First-principles data

* tetragonal Zr₄CdGa in #97: r²SCAN+SOC volume of the unit cell (Z = 2) 256.7 Å³
* rhombohedral Ti₃V₃MoCo in #148: DFT (r2SCAN) cell volume V (hexagonal axes, 48 atoms) 687.8 Å³
* orthorhombic YPb₂TaO₆ in #38: DFT-PBE unit-cell volume (20 atoms) 324.0 Å³, volume per atom 16.20 Å³
* HfAg2Au in I4/mmm: WC volume of the unit cell (Z = 2) 140.0 Å³
* tetragonal Al₂S₃ in #109: vdW-DF2 unit cell volume 506.6 Å³, number of formula units Z 4
* orthorhombic Cr₂B₃ in #63: DFT-PBEsol cell volume (Z = 4) 153.0 Å³
* monoclinic MgCdZn₄O₆ in #8: DFT-PBEsol cell volume V (Z = 2) 300.3 Å³
* alpha-GaN: DFT (LDA) cell volume V (Z = 2) 45.98 Å³
* orthorhombic ZrNb₂C in #65: PET-OMat-S (machine-learned potential) volume of the unit cell 132.2 Å³, number of formula units Z 2
* Rh2Pd2SbAs in P4mm: DFT-PBEsol conventional cell volume (6 atoms) 97.18 Å³
* orthorhombic SnSi₂CGe₂ in #44: DFT (LDA) volume of the conventional unit cell 223.2 Å³, number of atoms in the cell 12
* orthorhombic NbCuNi₆ in #65: HSE12 cell volume 181.5 Å³, number of formula units Z 2
* hexagonal ScAlO₃ in #194: r²SCAN+U cell volume 103.5 Å³, number of atoms in the cell 10
* rhombohedral K₃LuCl₆ in #148: DFT-PBE cell volume (hexagonal axes) 1042 Å³, number of atoms in the cell 30
* rhombohedral V₃AlO₆ in #146: MACE-MPA-0 (machine-learned potential) unit cell volume (hexagonal axes, Z = 3) 684.6 Å³
* tetragonal CsTlIn₂Te₄ in #97: r²SCAN+rVV10 conventional cell volume (Z = 2) 574.7 Å³, volume per atom 35.92 Å³
* zinc-blende TaN in F-43m: DFT-PBEsol unit cell volume 105.0 Å³, number of formula units Z 4
* triclinic Sb₂Te₂SeS in #2: DFT (LDA) conventional cell volume 331.7 Å³, number of formula units Z 2, volume per atom 27.64 Å³
* tetragonal Ba₂Ca₂P₂O in #139: optB88-vdW unit cell volume 361.6 Å³, number of formula units Z 2
* rhombohedral Cd₂Hg₃S₃Se₂ in #160: DFT (LDA) conventional cell volume (hexagonal axes) 777.4 Å³, number of formula units Z 3
* orthorhombic ZnAs: DFT (r2SCAN) conventional cell volume 310.7 Å³, number of formula units Z 8
* orthorhombic Ta₃Au in #65: DFT (LDA) volume of the unit cell (Z = 2) 135.8 Å³
* orthorhombic MgRuGa in #47: vdW-DF-C09 conventional cell volume 54.48 Å³, number of atoms in the cell 3
* CoNiSi4 in P4/mmm: DFT-PBEsol cell volume (Z = 1) 76.37 Å³, volume per atom 12.73 Å³